Simulation summary

r²SCAN with HSE06's shift predicts that glassy Ge0.24Te0.36Se0.4 (remark: a learned potential made the glass; this method failed a lab check: Tauc gap, between like materials) has a computed band gap energy by the Tauc method of 1.039 eV.
AM05 predicts that Al4PAs2Sb (space group No. 111) (+1.2% uniaxial strain parallel to [110]) has a computed minimum direct band gap of 0.529 eV.
r²SCAN gives vanadium on the Hf site in NbTi4HfN6 (space group No. 99) (1 out of 4) (remark: doubtful) a substitution energy of 1.33 eV.
r²SCAN+rVV10 predicts that Bi2WY6 (space group No. 189) has an E_form of -0.45 eV per atom.
r²SCAN predicts that Ga2CaBaSi2 (space group No. 194) has a N_5d(EF) of Ba in states/(eV·Ba atom) of 0.70, a N_3d(EF) of Ca in states/(eV·Ca atom) of 0.43, a N_4s(EF) of Ga in states/(eV·Ga atom) of 0.022, a N_4p(EF) of Ga in states/(eV·Ga atom) of 0.25 and a N_3p(EF) of Si in states/(eV·Si atom) of 0.19.
r²SCAN predicts that Sc5Sb4Te (space group No. 87) has an electron-phonon resistivity at 300 K of 20.0 micro-ohm cm.
r²SCAN predicts that RhFe3Mo6N2 (space group No. 4) has a N_4d(EF) of Mo in states/(eV·Mo atom) of 0.70, a N_3d(EF) of Fe in states/(eV·Fe atom) of 0.78, a N_4d(EF) of Rh in states/(eV·Rh atom) of 0.54 and a N_2p(EF) of N in states/(eV·N atom) of 0.10.
r²SCAN predicts that Cu5Ni6Ta (space group No. 10) has an unscreened free-electron (Drude) plasma energy of 3.71 eV, a minimum unscreened ħω_p over polarizations of 2.97 eV, a lowest plasmon energy ħω_pl of 11.95 eV, a LSPR quality factor −ε′/ε″ (λ = 633 nm) of 0.46, a fraction of incident sunlight absorbed by an opaque specimen of 34 % and a visible light transmission (VLT) through a 10 nm film of 20 %.
r²SCAN+rVV10 gives Bi2O2Se(103)/AlGaAs2(100) [zincblende (110)] an interfacial work of separation of 1.22 J m⁻², a minimum interfacial distance of 1.73 Å and an interfacial dipole of -0.639 eV.
HSE gives HoNdGeCl2 (space group No. 156) (remark: 4f levels left out) a computed minimum vertical gap between the valence and conduction bands of 0.85 eV.
HSE gives U3HgTl4O12 (space group No. 229) a computed SOC-corrected band gap of 2.66 eV.
HSE06+SOC gives hole transport in RhLaTeO6 (space group No. 163) (remark: The holes are so heavy that they may hop rather than move in bands, which the calculation assumes) a S (900 K, doping 1e+18 cm⁻³) of 890 μV K⁻¹, a S (900 K, doping 1e+19 cm⁻³) of 691 μV K⁻¹, a S (900 K, doping 1e+20 cm⁻³) of 493 μV K⁻¹ and a S (900 K, doping 1e+21 cm⁻³) of 294 μV K⁻¹.
r²SCAN gives Cu2MgY2 (space group No. 15) a Vzz(Cu) of 3.42 ×10²¹ V/m², a ηQ(Cu) of 0.44, a Cu NQCC (absolute value) of 18.2 MHz and a highest nuclear quadrupole resonance frequency of copper of 9.38 MHz.
r²SCAN gives Ni6Ce3Si2 (space group No. 229) a L* (CIELAB colour) of 80, an a* of 3, a yellowness (b*) of 1 and a metric chroma C*ab of 3.
r²SCAN+rVV10 predicts that As2Se2S (space group C2/m) has a rate of change of the top mode's frequency with pressure of -31.6 cm-1/GPa, a Grüneisen parameter of the highest-frequency mode of -1.64, a minimum mode Grüneisen parameter γ_min (ω ≥ 50 cm-1) of -1.64 and a K0 of 17 GPa.
HSE predicts that CaBa2P2 (space group No. 63) has a Nv*K* (electrons, HSE06) of 1.3, a me* (HSE06, lightest direction) of 0.24 m0, an effective mass m* of electrons along the axis of largest mass from the HSE06 hybrid functional of 1.47 m0, a minimum vertical separation between the two lowest conduction bands near the CBM (HSE06) of 0.26 eV, an assured n-type complexity factor calculated with the HSE06 hybrid functional of 1.3 and an assured electron density-of-states effective mass (HSE06) of 0.48 m0.
r²SCAN gives HoNaP2O7 (space group No. 14) (evaluated at temperature T = 300 K) a κL,a of 1.1 W m⁻¹ K⁻¹, a phonon thermal conductivity along b of 1.2 W m⁻¹ K⁻¹ and a c-axis phonon thermal conductivity kph of 1.4 W m⁻¹ K⁻¹.
r²SCAN with HSE06 band edges predicts that AlGaAs2(001) contacted by LaRu2 (remark: this method failed its lab check) has an electron injection barrier of 0.51 eV and a hole injection barrier of 1.23 eV.
HSE predicts that Ag2KPS4 (space group No. 121) has an E_form of -0.58 eV per atom.
r²SCAN+rVV10 gives ZnIn2Te3S (space group P1) (at 600 K) a 3rd-order/2nd-order force ratio in percent for thermal displacements with classical statistics of 29, a 4ph percentage of the scattering rate of heat-carrying modes of 20 and a coherence contribution to lattice thermal conductivity in percent of 4.
r²SCAN predicts that Al3Sc2Ge (space group No. 166) has an E_form of -0.54 eV per atom.
r²SCAN+U predicts that CsFe3Se2O6F6 (space group No. 164) (evaluated at temperature T = 300 K) has a phonon thermal conductivity (κph) of 2.2 W m⁻¹ K⁻¹, a κ_lat without phonon-isotope scattering of 2.2 W m⁻¹ K⁻¹, a lattice thermal conductivity including grain-boundary scattering (100 nm grains) of 1.9 W m⁻¹ K⁻¹, a phononic thermal diffusivity of 1.0 mm²/s, a constant-volume volumetric heat capacity ρc_v of 2.17 MJ/(m³ K) and a heat-capacity-weighted anharmonic phonon linewidth as a percentage of frequency of 3.9.
r²SCAN predicts that Sn3ZnPt2Ca2 (space group No. 8) has an unscreened free-electron (Drude) plasma energy of 4.14 eV, a minimum unscreened ħω_p over polarizations of 3.63 eV, a lowest plasmon energy ħω_pl of 13.11 eV, a LSPR quality factor −ε′/ε″ (λ = 633 nm) of 0.00, a fraction of incident sunlight absorbed by an opaque specimen of 44 % and a visible light transmission (VLT) through a 10 nm film of 27 %.
r²SCAN gives GaTi2 (space group No. 194) a net spin moment of 0.25 μB/atom.